When Cl18 Nb6 Rb2 V1 [R-3] is calculated with HSE06 hybrid DFT, the electronic permittivity is 4.44, the refractive index is 2.11, the birefringence is 0.004, the reflectance below the gap is 0.127 and the electronic polarisability is 80.1 Å³ per formula unit.
We ran r2SCAN meta-GGA on Ga1 In1 S5 Sr2 [Cmc2_1] and found that its electronic permittivity is 5.43, its ionic permittivity is 9.14, its refractive index is 2.33, its birefringence is 0.100, its reflectance below the gap is 0.160 and its electronic polarisability is 30.0 Å³ per formula unit.
When Al1 Cr1 Ni1 O4 [P4_122] is calculated with HSE06 hybrid DFT, the electronic permittivity is 3.98, the refractive index is 1.99, the birefringence is 0.003, the reflectance below the gap is 0.110 and the electronic polarisability is 8.10 Å³ per formula unit.
When ordered Hf0.3Ti0.7O2 [P2_1/c] is calculated with HSE06 hybrid DFT, the electronic permittivity is 5.29, the lowest optical vibration at Γ is -49 cm⁻¹ and the highest vibration at Γ, with the longitudinal shift is 823 cm⁻¹.